r²SCAN+rVV10 predicts that rhombohedral La2CBr2 (R-3m) has a unit cell volume (hexagonal axes, 15 atoms) of 422.1 Å³ and a volume per atom of 28.14 Å³.
PET-OMAD-S (machine-learned potential) predicts that Pd9AlSn2 (P-3m1) has a conventional cell volume of 182.3 Å³ and a number of atoms in the cell of 12.
GFN1-xTB (tight binding) predicts that NbWSe2S2 (Pm) has a volume of the unit cell (6 atoms) of 102.6 Å³.
r²SCAN+U predicts that tetragonal TiGeVO6 (P4_2nm) has a volume of the unit cell of 177.7 Å³ and a number of atoms in the cell of 18.
MACE-MPA-0 (machine-learned potential) predicts that monoclinic PbSn2ZnSe2S2 (Cm) has a cell volume (16 atoms) of 441.6 Å³.
LDA predicts that cubic lead vanadium sulfide PbVS3 (Pm-3m) has a unit cell volume (5 atoms) of 94.69 Å³.
PET-OMat-S (machine-learned potential) gives Ca2LaCu4Ga2 (C2/m) a unit cell volume (Z = 2) of 368.3 Å³.
r2SCAN predicts that monoclinic zinc aluminum zirconium nitride ZnAl2ZrN4 (Pm) has a cell volume V of 96.01 Å³ and a number of atoms in the cell of 8.